Calculated properties

AgO (P42/mmc) by PBEsol (remark: doubtful: two programs disagree under PBEsol) => energy of formation -0.12 eV per atom [measured: Ag2O2 (P21/c): formation enthalpy -24.28 kJ/mol]
MgAu2F12 (P-4m2) by SG4 (remark: doubtful: it includes the strain energy of another functional's geometry) => energy of formation -1.26 eV per atom
ZrAlSe (P4/nmm) by MACE-MPA-0 (machine-learned potential) => energy of formation -0.87 eV per atom
Ba2Fe4OS5 (Pmc21) by r2SCAN => energy of formation -1.33 eV per atom
InSnTaO6 (P42nm) by r2SCAN => energy of formation -2.34 eV per atom
Hf3Co2Ga3 (Cmcm) by r2SCAN => energy of formation -0.47 eV per atom
Na2CdPuS4 (P2/m) by r2SCAN => energy of formation -1.44 eV per atom
K2Cd2(SO4)3 (P213) by HSE06 => energy of formation -1.64 eV per atom
CdTa2O6 (Pbcn) by HSE06 => energy of formation -2.56 eV per atom
Pt9InSb2 (P4/mmm) by r2SCAN => energy of formation -0.26 eV per atom
VFeAl (I4mm) by r2SCAN => energy of formation -0.20 eV per atom
Zr2NH2 (P-3m1) by r2SCAN => energy of formation -1.16 eV per atom
Ca2Pt4AlGe3 (P-4m2) by r2SCAN => energy of formation -0.92 eV per atom
Ti2TaW3 (P3m1) by optB88-vdW (remark: doubtful: it includes the strain energy of another functional's geometry) => energy of formation -0.06 eV per atom
MgRhAuIn (P4mm) by r2SCAN => energy of formation -0.47 eV per atom
Er6Zn23Ge (Fm-3m) by r2SCAN => energy of formation -0.39 eV per atom